{"formula": "Ni2MnAl", "sg": "Fm-3m", "xc": "r2SCAN meta-GGA", "maximum atomic magnetic moment μ_max [μB]": 3.63, "magnetic polarization J [T]": 1.16, "unsigned degree of spin polarisation at EF [%]": 56, "energy by which FM order is favored over the best competing order [meV per magnetic atom]": 48}